Computed values

Calculations on Ga3Zn2Ni7 (Fmmm) with r2SCAN yield an interband ε2 (3 eV) of 8.4 and an interband ε2 (5 eV) of 10.
Calculations on scheelite-type yttrium arsenate (I4_1/a) with RPA@r2SCAN yield an energy of formation of -2.73 eV/atom.
Calculations on Hg3SeTe2 (I-4m2) (-1.5% uniaxial strain along [100]) with PBEsol yield a theoretical band gap of 0.00 eV.
With r2SCAN+rVV10, we obtain for (H3O)Al(H5O2)F5·2H2O (Pc) a volume of 7.9 Å³/atom.
With r2SCAN, we obtain for AcHS (P6_3/mmc) (absolute temperature 600 K) a frequency below which heat is carried in 100 nm grains (50%) of 77 cm-1 and a frequency below which heat is carried in 100 nm grains (90%) of 194 cm-1.
With r2SCANh, we obtain for AlSc18Y8N27 (P3m1) a theoretical band gap of 1.07 eV.
With r2SCAN, we obtain for NiUAs2 (P4/nmm) a shear modulus of 42 GPa.
Calculations on In on Sn's site next to Nb on Sn's site in rutile SnO2 (P42/mnm) with PBE0 yield a transition level above valence band (+1/0) of 0.62 eV.